According to r2SCAN+rVV10, La4SnSbO (space group Cmcm, #63) has an energy above hull (E_hull) of 41 meV/atom, a cohesive energy E_c of 5.36 eV atom⁻¹, a N(E_F) of 0.57 per eV per atom, an unrenormalised electronic heat capacity coefficient of 9.31 mJ/(mol K²), a crystal density of 6.61 g/cc and an energy of formation including the spin-orbit interaction of -1.648 eV atom⁻¹.

At the r2SCAN level, La6CoIn2N (space group P-1, #2) shows an energy above hull (E_hull) of 108 meV/atom, a cohesive energy E_c of 4.37 eV atom⁻¹, a N(E_F) of 0.53 per eV per atom, an unrenormalised electronic heat capacity coefficient of 12.6 mJ/(mol K²) and a crystal density of 6.44 g/cc.

According to r2SCAN, PdAg6Au12 (space group R-3, #148) has an energy above hull (E_hull) of 16 meV/atom, a cohesive energy E_c of 3.35 eV atom⁻¹, a N(E_F) of 0.28 per eV per atom, an unrenormalised electronic heat capacity coefficient of 12.7 mJ/(mol K²), a crystal density of 15.76 g/cc and an energy of formation including the spin-orbit interaction of -0.060 eV atom⁻¹.

According to r2SCAN, PuAl2 (space group Fd-3m, #227) has an energy above hull (E_hull) of 0.0 meV/atom, a cohesive energy E_c of 3.95 eV atom⁻¹, a N(E_F) of 0.64 per eV per atom, an unrenormalised electronic heat capacity coefficient of 4.56 mJ/(mol K²), a crystal density of 8.24 g/cc and an energy of formation including the spin-orbit interaction of -0.472 eV atom⁻¹. Experimentally, it has a density of 8.06 g/cm³ (Cu2Mg type, X-ray) and a formation enthalpy of -0.4902 eV/atom.

According to r2SCAN+rVV10, gold(I) fluoride (AuF) (space group Pnma, #62) has an energy above hull (E_hull) of 36 meV/atom, a cohesive energy E_c of 3.10 eV atom⁻¹, a N(E_F) of 0.05 per eV per atom, an unrenormalised electronic heat capacity coefficient of 0.26 mJ/(mol K²), a crystal density of 12.26 g/cc and an energy of formation including the spin-orbit interaction of -0.748 eV atom⁻¹.

According to r2SCAN, TiRhPtGa (space group I-4m2, #119) has an energy above hull (E_hull) of 0.0 meV/atom, a cohesive energy E_c of 5.60 eV atom⁻¹, a N(E_F) of 0.21 per eV per atom, an unrenormalised electronic heat capacity coefficient of 1.96 mJ/(mol K²), a crystal density of 11.93 g/cc and an energy of formation including the spin-orbit interaction of -0.932 eV atom⁻¹.

According to r2SCAN, LuCuAs2 (space group P4/nmm, #129) has an energy above hull (E_hull) of 6 meV/atom, a cohesive energy E_c of 4.33 eV atom⁻¹, a N(E_F) of 0.20 per eV per atom, an unrenormalised electronic heat capacity coefficient of 1.84 mJ/(mol K²) and a crystal density of 9.01 g/cc.

According to r2SCAN, Y3Ni4Cu2 (space group C2/m, #12) has an energy above hull (E_hull) of 15 meV/atom, a cohesive energy E_c of 4.62 eV atom⁻¹, a N(E_F) of 0.57 per eV per atom, an unrenormalised electronic heat capacity coefficient of 12.06 mJ/(mol K²) and a crystal density of 6.85 g/cc.

At the r2SCAN level, V4Fe5Al (space group P4/mmm, #123) shows an energy above hull (E_hull) of 77 meV/atom, a cohesive energy E_c of 4.67 eV atom⁻¹, a N(E_F) of 0.63 per eV per atom, an unrenormalised electronic heat capacity coefficient of 14.9 mJ/(mol K²) and a crystal density of 6.89 g/cc.

According to r2SCAN, Ru2FeSi (space group P4/mmm, #123) has an energy above hull (E_hull) of 36 meV/atom, a cohesive energy E_c of 5.90 eV atom⁻¹, a N(E_F) of 0.44 per eV per atom, an unrenormalised electronic heat capacity coefficient of 4.12 mJ/(mol K²) and a crystal density of 9.42 g/cc.

According to r2SCAN, SrYAu2Zn2 (space group P-3m1, #164) has an energy above hull (E_hull) of 0.0 meV/atom, a cohesive energy E_c of 3.30 eV atom⁻¹, a N(E_F) of 0.55 per eV per atom, an unrenormalised electronic heat capacity coefficient of 7.80 mJ/(mol K²), a crystal density of 8.48 g/cc and an energy of formation including the spin-orbit interaction of -0.707 eV atom⁻¹.

According to r2SCAN, Hf2Ti3In2 (space group C2/m, #12) has an energy above hull (E_hull) of 62 meV/atom, a cohesive energy E_c of 4.66 eV atom⁻¹, a N(E_F) of 0.64 per eV per atom, an unrenormalised electronic heat capacity coefficient of 10.50 mJ/(mol K²), a crystal density of 8.67 g/cc and an energy of formation including the spin-orbit interaction of -0.149 eV atom⁻¹.

According to r2SCAN+rVV10, La4SiSbTe2 (space group P2/m) has an energy above hull (E_hull) of 9 meV/atom, a cohesive energy E_c of 5.25 eV atom⁻¹, a N(E_F) of 0.30 per eV per atom, an unrenormalised electronic heat capacity coefficient of 5.60 mJ/(mol K²), a crystal density of 5.98 g/cc and an energy of formation including the spin-orbit interaction of -1.557 eV atom⁻¹.

According to r2SCAN, Pt3Al5Si (space group C2/c, #15) has an energy above hull (E_hull) of 10 meV/atom, a cohesive energy E_c of 5.32 eV atom⁻¹, a N(E_F) of 0.36 per eV per atom, an unrenormalised electronic heat capacity coefficient of 7.56 mJ/(mol K²), a crystal density of 8.20 g/cc and an energy of formation including the spin-orbit interaction of -0.911 eV atom⁻¹.

According to r2SCAN, Pd2GeSi (space group Pmc21) has an energy above hull (E_hull) of 62 meV/atom, a cohesive energy E_c of 4.64 eV atom⁻¹, a N(E_F) of 0.25 per eV per atom, an unrenormalised electronic heat capacity coefficient of 2.32 mJ/(mol K²) and a crystal density of 8.42 g/cc.

According to r2SCAN, Hf2TiNi2Pd2As4 (space group Pm, #6) has an energy above hull (E_hull) of 20 meV/atom, a cohesive energy E_c of 5.01 eV atom⁻¹, a N(E_F) of 0.14 per eV per atom, an unrenormalised electronic heat capacity coefficient of 3.7 mJ/(mol K²), a crystal density of 9.51 g/cc and an energy of formation including the spin-orbit interaction of -0.789 eV atom⁻¹.

At the r2SCAN level, CaMgAu2Al2 (space group P-3m1) shows an energy above hull (E_hull) of 19 meV/atom, a cohesive energy E_c of 3.59 eV atom⁻¹, a N(E_F) of 0.33 per eV per atom, an unrenormalised electronic heat capacity coefficient of 4.62 mJ/(mol K²), a crystal density of 7.00 g/cc and an energy of formation including the spin-orbit interaction of -0.648 eV atom⁻¹.

According to r2SCAN, Ti3Mo13 (space group Amm2, #38) has an energy above hull (E_hull) of 29 meV/atom, a cohesive energy E_c of 5.55 eV atom⁻¹, a N(E_F) of 0.53 per eV per atom, an unrenormalised electronic heat capacity coefficient of 20.2 mJ/(mol K²) and a crystal density of 9.25 g/cc.

According to r2SCAN, Sc6Bi2As (space group P-62m, #189) has an energy above hull (E_hull) of 20 meV/atom, a cohesive energy E_c of 4.30 eV atom⁻¹, a N(E_F) of 0.55 per eV per atom, an unrenormalised electronic heat capacity coefficient of 11.70 mJ/(mol K²), a crystal density of 6.14 g/cc and an energy of formation including the spin-orbit interaction of -0.770 eV atom⁻¹.

According to r2SCAN, La2Au4Zn3Ge (space group P-4m2) has an energy above hull (E_hull) of 56 meV/atom, a cohesive energy E_c of 3.61 eV atom⁻¹, a N(E_F) of 0.56 per eV per atom, an unrenormalised electronic heat capacity coefficient of 13.3 mJ/(mol K²), a crystal density of 10.7 g/cc and an energy of formation including the spin-orbit interaction of -0.646 eV atom⁻¹.

At the r2SCAN level, Ni2TiGa (space group P63/mmc, #194) shows an energy above hull (E_hull) of 34 meV/atom, a cohesive energy E_c of 4.73 eV atom⁻¹, a N(E_F) of 0.64 per eV per atom, an unrenormalised electronic heat capacity coefficient of 6.00 mJ/(mol K²) and a crystal density of 7.50 g/cc.

According to r2SCAN, NbRu2Cu (space group P4/mmm, #123) has an energy above hull (E_hull) of 87 meV/atom, a cohesive energy E_c of 5.84 eV atom⁻¹, a N(E_F) of 0.86 per eV per atom, an unrenormalised electronic heat capacity coefficient of 8.12 mJ/(mol K²) and a crystal density of 10.61 g/cc.

According to r2SCAN, CeRhAl (space group Pnma, #62) has an energy above hull (E_hull) of 0.0 meV/atom, a cohesive energy E_c of 5.22 eV atom⁻¹, a N(E_F) of 1.11 per eV per atom, an unrenormalised electronic heat capacity coefficient of 7.86 mJ/(mol K²) and a crystal density of 7.56 g/cc.

At the r2SCAN level, LaSc4Se6 (space group Cmcm, #63) shows an energy above hull (E_hull) of 18 meV/atom, a cohesive energy E_c of 5.19 eV atom⁻¹, a N(E_F) of 0.41 per eV per atom, an unrenormalised electronic heat capacity coefficient of 10.6 mJ/(mol K²) and a crystal density of 5.27 g/cc.

According to r2SCAN, Nb14IrGa (space group Cmmm) has an energy above hull (E_hull) of 45 meV/atom, a cohesive energy E_c of 6.40 eV atom⁻¹, a N(E_F) of 0.81 per eV per atom, an unrenormalised electronic heat capacity coefficient of 30.7 mJ/(mol K²), a crystal density of 9.25 g/cc and an energy of formation including the spin-orbit interaction of -0.152 eV atom⁻¹.

According to r2SCAN, ScFeGe3 (space group Pbcm, #57) has an energy above hull (E_hull) of 121 meV/atom, a cohesive energy E_c of 4.33 eV atom⁻¹, a N(E_F) of 0.45 per eV per atom, an unrenormalised electronic heat capacity coefficient of 5.30 mJ/(mol K²) and a crystal density of 6.31 g/cc.

At the r2SCAN level, Sc4Ga2O (space group P21/m, #11) shows an energy above hull (E_hull) of 83 meV/atom, a cohesive energy E_c of 4.82 eV atom⁻¹, a N(E_F) of 0.31 per eV per atom, an unrenormalised electronic heat capacity coefficient of 5.11 mJ/(mol K²) and a crystal density of 4.11 g/cc.

At the r2SCAN level, Sc12Mn5C15 (space group P-62m, #189) shows an energy above hull (E_hull) of 72 meV/atom, a cohesive energy E_c of 6.05 eV atom⁻¹, a N(E_F) of 0.38 per eV per atom, an unrenormalised electronic heat capacity coefficient of 28.8 mJ/(mol K²) and a crystal density of 4.04 g/cc.

At the r2SCAN level, Ni6GeAs (space group P4/mmm) shows an energy above hull (E_hull) of 34 meV/atom, a cohesive energy E_c of 4.52 eV atom⁻¹, a N(E_F) of 0.56 per eV per atom, an unrenormalised electronic heat capacity coefficient of 10.48 mJ/(mol K²) and a crystal density of 9.35 g/cc.

At the r2SCAN level, Pa2NpO6 (space group P-3m1, #164) shows an energy above hull (E_hull) of 1 meV/atom, a cohesive energy E_c of 7.65 eV atom⁻¹, a N(E_F) of 0.32 per eV per atom, an unrenormalised electronic heat capacity coefficient of 6.84 mJ/(mol K²), a crystal density of 10.7 g/cc and an energy of formation including the spin-orbit interaction of -3.855 eV atom⁻¹.

According to r2SCAN, Ba2MgPd4Ge3 (space group P-4m2, #115) has an energy above hull (E_hull) of 75 meV/atom, a cohesive energy E_c of 4.06 eV atom⁻¹, a N(E_F) of 0.58 per eV per atom, an unrenormalised electronic heat capacity coefficient of 13.6 mJ/(mol K²) and a crystal density of 7.31 g/cc.

According to r2SCAN, LiBaCuAs2 (space group I-4m2) has an energy above hull (E_hull) of 6 meV/atom, a cohesive energy E_c of 3.47 eV atom⁻¹, a N(E_F) of 0.11 per eV per atom, an unrenormalised electronic heat capacity coefficient of 1.30 mJ/(mol K²) and a crystal density of 5.76 g/cc.